La2Ge2Se (R-3m) by GAM => unit-cell volume (hexagonal axes, Z = 3) 406.9 Å³
tetragonal BaAuGaGe2 (#119) by DFT (r2SCAN) => cell volume V 227.7 Å³, number of atoms in the cell 10
rock-salt GeSe by DFT (r2SCAN) => unit-cell volume (8 atoms) 176.3 Å³
rubidium-intercalated graphite (RbC8) by r2SCAN+rVV10 => cell volume (Z = 8) 948.2 Å³, volume per atom 13.17 Å³
hexagonal AgCu6Si (#187) by PET-MAD-S 1.6 (machine-learned potential) => unit cell volume (Z = 1) 98.57 Å³
ErNi2Sn (P63/mmc) by DFT (r2SCAN) => volume of the unit cell 136.7 Å³, number of formula units Z 2, volume per atom 17.09 Å³
orthorhombic Lu3Ru (#62) by DFT (r2SCAN) => volume of the unit cell (16 atoms) 387.8 Å³, volume per atom 24.24 Å³
monoclinic Cs3RbPd2Te4 (#5) by DFT-LDA => unit cell volume 697.4 Å³, number of formula units Z 2
hexagonal BaAuSi (#187) by DFT (PBE) => unit cell volume 82.62 Å³, number of formula units Z 1
cubic Ti8Ta17W7 (#225) by DFT (r2SCAN) => cell volume V (128 atoms) 2216 Å³
alpha-SnSe (#62) by r2SCAN+rVV10 => unit-cell volume 218.2 Å³, number of atoms in the cell 8, volume per atom 27.28 Å³
cubic MnNi2O4 (#227) by DFT (PBE) (remark: not the ground state; doubtful: the cells may be in different spin or electronic states, so their differences needn't come from the stated change) => volume of the conventional unit cell 574.5 Å³, number of atoms in the cell 56
orthorhombic SrYCuS2Se (#63) by PET-OMat-S (machine-learned potential) => volume of the unit cell (Z = 4) 559.6 Å³
tetragonal Y2MgGa (#123) by DFT (r2SCAN) => unit cell volume (Z = 1) 99.72 Å³
monoclinic Li7Fe5O12 (#5) by r2SCAN+U => cell volume V 416.2 Å³, number of atoms in the cell 48
tetragonal CaCo2SiGe (#107) by optPBE-vdW => unit cell volume (Z = 2) 157.9 Å³
orthorhombic Ga5P4As (#44) by MACE-MPA-0 (machine-learned potential) => volume of the unit cell 427.8 Å³, number of formula units Z 2
orthorhombic In2BiTe (#63) by DFT (PBEsol) => volume of the conventional unit cell 515.9 Å³, number of atoms in the cell 16
monoclinic Y3Pt2Ni (#11) by MACE-MPA-0 (machine-learned potential) => cell volume V (Z = 2) 263.0 Å³
tetragonal Sm2Mn2Pb (#127) by DFT (PBE) => unit cell volume (10 atoms) 237.9 Å³
hexagonal Mn2SbPb (#187) by DFT (PBE) => cell volume V 85.42 Å³, number of atoms in the cell 4
HoRu2Ge2 (I4/mmm) by PET-OMat-S (machine-learned potential) => unit-cell volume (Z = 2) 178.2 Å³, volume per atom 17.82 Å³
Pt2GaSb (Pmn21) by WC => unit cell volume 144.0 Å³, number of atoms in the cell 8, volume per atom 18.00 Å³
AlB7Sb8 (Imm2) by PET-OMat-S (machine-learned potential) => cell volume 670.2 Å³, number of atoms in the cell 32, volume per atom 20.94 Å³